[r²SCAN] BaNi₂As₄ [#139]: interband part of Im ε(ω) at a photon energy of 3 eV = 14, interband part of Im ε(ω) at a photon energy of 5 eV = 7.5
[r²SCAN] Hf4C2S [R-3m]: volume-normalised absorption cross-section of a small spherical particle in water over 400–700 nm = 17 μm²/μm³, volume-normalised absorption cross-section of a small spherical particle in water over 700–1350 nm = 4.2 μm²/μm³
[r²SCAN] Sc₃ZnN [#221]: incompressibility = 114 GPa
[r²SCAN] Nb₃AuZn [#198]: minimum gold–zinc bond distance d_min = 2.61 angstrom, minimum niobium–zinc bond distance d_min = 2.80 angstrom
[r²SCAN] Ba₄Pd₃Cu [#25]: interband part of Im ε(ω) at a photon energy of 3 eV = 11, interband part of Im ε(ω) at a photon energy of 5 eV = 3.2
[PBEsol+DMFT] CuSiO3 [Pmma], Sc substituting for Cu, 25% Sc (remark: not the ground state): largest persistent d-electron local moment in the paramagnet = 0.898 μ_B, largest equal-time local magnetic moment of any d shell = 0.962 μ_B
[r²SCAN] HfPdZn₄ [#191]: real part of the dielectric function at 633 nm = -1.5, imaginary part of the dielectric function at 633 nm = 16
[r²SCAN] L10 PdZn: volume-normalised absorption cross-section of a small spherical particle in water over 400–700 nm = 28 μm²/μm³, volume-normalised absorption cross-section of a small spherical particle in water over 700–1350 nm = 4.1 μm²/μm³
[r2SCAN+rVV10] (010)-oriented CuHg₂CdGaTe₅ surface [#20]: surface formation energy = 0.32 J/m2
[r²SCAN] Rb₂PdC₂ [#164]: energy above the convex hull = 0.0 meV atom⁻¹, E_coh per atom = 4.21 eV/atom, density = 3.78 g/cm³
[r2SCAN+U] MnVF₄ [#14]: highest phonon frequency ω_max = 524 cm⁻¹, highest Γ-point LO phonon wavenumber = 524 cm⁻¹, first moment of the normalized phonon density of states = 264 cm⁻¹, Debye temperature from the first moment of the phonon density of states = 507 K, width of the widest forbidden frequency range between phonon bands = 0 cm⁻¹, zero-point energy = 49.1 meV atom⁻¹
[r²SCAN] SrPtCd [#62]: Fermi-level density of states g(EF) in the presence of SOC = 0.35 per eV per atom
[r2SCAN shifted to the HSE06 gap] KSiBO₄ [#159]: static refractive index n(0) = 1.58, ε∞ = 2.49, index of refraction n for 589 nm light = 1.59, Δn (long-wavelength limit) = 0.003, birefringence at 589 nm = 0.002, Abbe number = 93
[rev-vdW-DF2] ZrTiTeSe2S [P2/m]: density of states N(E) averaged over approximately EF ± 0.4 eV = 0.344 states/eV per atom, enthalpy of mixing ΔH_mix from the P2/m end members ZrTiSe₂S₂ and ZrTiTe₂Se₂ = 5.975 meV atom⁻¹
[r²SCAN] Pt₀.₂₅Pd₀.₇₅S [#84], random alloy: alloy formation energy relative to the end members = -2.3 meV atom⁻¹, regular-solution coefficient of the mixing energy = -0.025 eV per shared site, density = 7.69 g/cm³, relative volume deviation from Vegard's law = 0.1 %
[r2SCAN+rVV10] LaCuTeS [#14]: incompressibility = 69 GPa
[r2SCAN+U and HSE06] SnMoO₄ [#109]: ωLO,max = 731 cm⁻¹
[r2SCAN+rVV10] Li₃As(101̄1)/AlInAs₂(100) [zincblende (110)] interface: ideal work of separation = 0.93 J/m2, minimum interfacial distance = 2.44 angstrom, interface dipole = -2.21 eV
[LDA] Rb2ZrBr6 [Fm-3m] (remark: doubtful: it includes the strain energy of another functional's geometry): formation enthalpy = -1.91 eV/atom
[r²SCAN] LiBaB₃S₆ [#9]: powder SHG coefficient = 4.03 pm/V, maximum SHG coefficient d for parallel pump and harmonic polarizations = 6.42 pm/V, Miller coefficient = 0.153 pm/V
[r²SCAN] CsSn₄O₈ [#87]: volume = 14.7 Å³/atom
[r2SCAN+rVV10] amorphous silicon phosphorus oxide (P/(Si+P) = 0.28) (remark: a learned potential made the glass; this method failed its lab check; its conductivities tend to be low): Allen-Feldman thermal conductivity at 300 K = 0.800 W m-1 K-1, thermal diffusivity at 300 K = 0.466 mm²/s
[r2SCAN+U] CaMgGeO₄ [#62]: formation enthalpy = -2.77 eV/atom
[r2SCAN + SOC] cubic perovskite neodymium aluminate [#221], holes: thermopower S with 1e+18 carriers/cm³ at 300 K = 639 μV/K, thermopower S with 1e+19 carriers/cm³ at 300 K = 442 μV/K, thermopower S with 1e+20 carriers/cm³ at 300 K = 250 μV/K, thermopower S with 1e+21 carriers/cm³ at 300 K = 95 μV/K